{"formula": "MgV2O10P2", "sg": "P2_1/c, monoclinic", "xc": "r²SCAN+U and HSE06", "highest infrared-active longitudinal optical mode frequency [cm-1]": 1214}